Computed values

According to r2SCAN, Rh6Sn3B2Bi2 in P-62m has a CIE L* of 74, an a* of 2, a CIELAB b* of 1 and a metric chroma C*_ab of 2.
At the r2SCAN level, Hf2Ni9Sn in P4/mmm shows a CIE L* of 83, an a* of 0.00, a CIELAB b* of 8 and a metric chroma C*_ab of 8.